rhombohedral Ba₇In(BO₃)₆ (space group R3̄, no. 148) | DFT-r2SCAN | energy above the convex hull 9 meV atom⁻¹ | atomization energy per atom 6.15 eV atom⁻¹ | DOS(EF) 0.38 per eV per atom | bare electronic specific heat coefficient γ 28.8 mJ/(mol K²) | crystal density 4.93 g/cm^3
tetragonal Sr₂Ni₃PtSb₄ (space group P4̄m2, no. 115) | DFT-r2SCAN | energy above the convex hull 27 meV atom⁻¹ | atomization energy per atom 3.98 eV atom⁻¹ | DOS(EF) 0.55 per eV per atom | bare electronic specific heat coefficient γ 13.0 mJ/(mol K²) | crystal density 8.07 g/cm^3 | formation energy per atom including spin-orbit coupling -0.627 eV atom⁻¹